Within PBEsol, a F substitutional on O (2-fold site) in MnHfAs2O8 (No. 119) (1 out of 24) (remark: not the ground state) is found to have a calculated gap between filled and empty levels of 0.000 eV.
A neutral O vacancy (site 1 of 4) in Sr3Al2Hf3O12 (No. 146) (supercell of 40 atoms) was studied in HSE06, where its calculated gap between filled and empty levels equals 2.727 eV.
Within PBEsol, a Se substitutional on As (site 1 of 3) in Ga3Al5As3Sb5 (No. 8) (1 out of 9) is found to have a calculated gap between filled and empty levels of 0.000 eV.
Within r²SCAN, Sn substituting for Sb (site 4 of 4) in In7As3Sb4 (R3m) (25% Sn) is found to have a calculated gap between filled and empty levels of 0.000 eV.
A P substitutional on Te in Pb4Se3Te (No. 123) (1 out of 4) was studied in MS1, where its calculated gap between filled and empty levels equals 0.000 eV.
A neutral Sb-on-P antisite (site 2 of 3) in In7P3As3Sb (Imm2) (28-atom cell) was studied in LDA, where its calculated gap between filled and empty levels equals 0.000 eV.
Within HSE06, an As substitutional on Bi in trirutile-type MgBi2O6 (doped with 25% arsenic) is found to have a calculated gap between filled and empty levels of 1.192 eV.
A neutral P vacancy (site 1 of 3) in TaNb7As3P5 (C2) (32-atom cell) was studied in r2SCAN-L, where its calculated gap between filled and empty levels equals 0.000 eV.